Computed values

formula; symmetry; functional; result
MoReO6; No. 99; DFT-r2SCAN; "conventional cell volume (8 atoms) 108.4 Å³; volume per atom 13.55 Å³"
MgAu3; No. 139; DFT-PBEsol; "conventional cell volume 136.9 Å³; number of formula units Z 2; volume per atom 17.11 Å³"
1T-hafnium disulfide; No. 164; optB88-vdW; conventional cell volume (3 atoms) 66.89 Å³
Mo3C; No. 62; r2SCAN+rVV10; "conventional cell volume (Z = 4) 203.5 Å³; volume per atom 12.72 Å³"